{"formula": "AcB3O6", "sg": "Ibam", "xc": "r2SCAN", "energy above hull [meV/atom]": 30, "cohesive energy [eV/atom]": 6.88, "density [g/cm³]": 5.14, "formation energy with spin-orbit coupling [eV/atom]": -2.968}
{"formula": "CsRb2NbTe4", "sg": "I-42m", "xc": "r2SCAN+rVV10", "energy above hull [meV/atom]": 49, "cohesive energy [eV/atom]": 3.37, "density [g/cm³]": 4.35, "formation energy with spin-orbit coupling [eV/atom]": -0.961}
{"formula": "LiInTeSe", "sg": "I212121", "xc": "r2SCAN+rVV10", "energy above hull [meV/atom]": 10, "cohesive energy [eV/atom]": 3.25, "density [g/cm³]": 4.69, "formation energy with spin-orbit coupling [eV/atom]": -0.874}
{"formula": "LiBa3N", "sg": "P63/mmc", "xc": "r2SCAN+rVV10", "energy above hull [meV/atom]": 0.0, "cohesive energy [eV/atom]": 3.02, "density [g/cm³]": 3.59}
{"formula": "Sr2CeThN4", "sg": "P2/m", "xc": "r2SCAN", "energy above hull [meV/atom]": 5, "cohesive energy [eV/atom]": 5.54, "density [g/cm³]": 7.06, "formation energy with spin-orbit coupling [eV/atom]": -1.466}
{"formula": "KCdCoCl5", "sg": "C2/c", "xc": "r2SCAN+U+rVV10", "energy above hull [meV/atom]": 41, "density [g/cm³]": 3.05}
{"formula": "Cs4La3PuTe8", "sg": "R-3m", "xc": "r2SCAN+rVV10", "energy above hull [meV/atom]": 1, "cohesive energy [eV/atom]": 4.16, "density [g/cm³]": 5.42, "formation energy with spin-orbit coupling [eV/atom]": -1.675}
{"formula": "BiAuS2", "sg": "P2/c", "xc": "r2SCAN+rVV10", "energy above hull [meV/atom]": 59, "cohesive energy [eV/atom]": 3.38, "density [g/cm³]": 7.34, "formation energy with spin-orbit coupling [eV/atom]": -0.161}
{"formula": "TlPbSnBr6", "sg": "P-31c", "xc": "r2SCAN+rVV10", "energy above hull [meV/atom]": 100, "cohesive energy [eV/atom]": 2.82, "density [g/cm³]": 5.09, "formation energy with spin-orbit coupling [eV/atom]": -0.785}
{"formula": "Rb2BaCdSb2", "sg": "Pmc21", "xc": "r2SCAN+rVV10", "energy above hull [meV/atom]": 0.0, "cohesive energy [eV/atom]": 2.58, "density [g/cm³]": 4.98, "formation energy with spin-orbit coupling [eV/atom]": -0.779}
{"formula": "Pb2CuNpS5", "sg": "Cmc21", "xc": "r2SCAN", "energy above hull [meV/atom]": 49, "cohesive energy [eV/atom]": 4.13, "density [g/cm³]": 6.84, "formation energy with spin-orbit coupling [eV/atom]": -0.893}
{"formula": "Bi2SF4", "sg": "P42/mnm", "xc": "r2SCAN", "energy above hull [meV/atom]": 52, "cohesive energy [eV/atom]": 3.62, "density [g/cm³]": 8.40, "formation energy with spin-orbit coupling [eV/atom]": -1.886}
{"formula": "MnIrO6", "sg": "C2", "xc": "r2SCAN+rVV10", "energy above hull [meV/atom]": 345, "cohesive energy [eV/atom]": 4.34, "density [g/cm³]": 5.84, "formation energy with spin-orbit coupling [eV/atom]": -0.829, "cohesive energy with spin-orbit coupling [eV/atom]": 4.26}
{"formula": "Ag2MgSnS4", "sg": "I-4", "xc": "r2SCAN", "energy above hull [meV/atom]": 5, "cohesive energy [eV/atom]": 3.48, "density [g/cm³]": 4.23, "formation energy with spin-orbit coupling [eV/atom]": -0.665}
{"formula": "type III KGdP4O12", "xc": "r2SCAN", "energy above hull [meV/atom]": 0.0, "cohesive energy [eV/atom]": 5.57, "density [g/cm³]": 3.53}
{"formula": "C15H15FN2O2", "sg": "P-1", "xc": "r2SCAN+rVV10", "energy above hull [meV/atom]": 229, "cohesive energy [eV/atom]": 4.97, "density [g/cm³]": 1.45}
{"formula": "TlCoVS3", "sg": "P21/m", "xc": "r2SCAN", "energy above hull [meV/atom]": 28, "cohesive energy [eV/atom]": 4.17, "density [g/cm³]": 5.52, "formation energy with spin-orbit coupling [eV/atom]": -0.755}
{"formula": "Sr2AcTaO6", "sg": "P21/c", "xc": "r2SCAN", "energy above hull [meV/atom]": 31, "cohesive energy [eV/atom]": 6.54, "density [g/cm³]": 7.25, "formation energy with spin-orbit coupling [eV/atom]": -3.325}
{"formula": "C13H16N4O3", "sg": "P-1", "xc": "r2SCAN+rVV10", "energy above hull [meV/atom]": 218, "cohesive energy [eV/atom]": 4.79, "density [g/cm³]": 1.44}
{"formula": "CaCuMg6O8", "sg": "P4/mmm", "xc": "r2SCAN+U", "energy above hull [meV/atom]": 92, "density [g/cm³]": 3.92}
{"formula": "Co2HTeO6", "sg": "P1", "xc": "r2SCAN+U", "energy above hull [meV/atom]": 49, "density [g/cm³]": 5.32, "formation energy with spin-orbit coupling [eV/atom]": -1.179}
{"formula": "Ba2Zn2ClF7", "sg": "P21/m", "xc": "r2SCAN", "energy above hull [meV/atom]": 0.0, "cohesive energy [eV/atom]": 4.47, "density [g/cm³]": 5.02}
{"formula": "KPuVCl6", "sg": "P-31c", "xc": "r2SCAN+U+rVV10", "energy above hull [meV/atom]": 53, "density [g/cm³]": 3.47, "formation energy with spin-orbit coupling [eV/atom]": -2.077}
{"formula": "Ag2HgNpO6", "sg": "P-1", "xc": "r2SCAN", "energy above hull [meV/atom]": 58, "cohesive energy [eV/atom]": 4.04, "density [g/cm³]": 7.93, "formation energy with spin-orbit coupling [eV/atom]": -1.317}
{"formula": "CH7ClCuN2O6", "sg": "Pnma", "xc": "r2SCAN+U+rVV10", "energy above hull [meV/atom]": 461, "density [g/cm³]": 2.34}
{"formula": "ZrNAt", "sg": "Pmmn", "xc": "r2SCAN+rVV10", "energy above hull [meV/atom]": 0.0, "density [g/cm³]": 6.91, "formation energy with spin-orbit coupling [eV/atom]": -1.469}
{"formula": "C15H14N2O2", "sg": "Pc", "xc": "r2SCAN+rVV10", "energy above hull [meV/atom]": 197, "cohesive energy [eV/atom]": 5.09, "density [g/cm³]": 1.40}
{"formula": "Y2ZnRhO6", "sg": "P21/c", "xc": "r2SCAN", "energy above hull [meV/atom]": 39, "cohesive energy [eV/atom]": 5.75, "density [g/cm³]": 6.43}
{"formula": "Rb6AgCl5", "sg": "C2/m", "xc": "r2SCAN+rVV10", "energy above hull [meV/atom]": 65, "cohesive energy [eV/atom]": 3.06, "density [g/cm³]": 3.02}
{"formula": "KPuSn2Cl8", "sg": "P-1", "xc": "r2SCAN+rVV10", "energy above hull [meV/atom]": 65, "cohesive energy [eV/atom]": 3.62, "density [g/cm³]": 3.66, "formation energy with spin-orbit coupling [eV/atom]": -1.767}
{"formula": "C15H16ClN3O4", "sg": "P-1", "xc": "r2SCAN+rVV10", "energy above hull [meV/atom]": 416, "cohesive energy [eV/atom]": 4.70, "density [g/cm³]": 1.52}
{"formula": "Ga2GeTe4", "sg": "I-4", "xc": "r2SCAN+rVV10", "energy above hull [meV/atom]": 109, "cohesive energy [eV/atom]": 3.06, "density [g/cm³]": 5.20, "formation energy with spin-orbit coupling [eV/atom]": -0.177}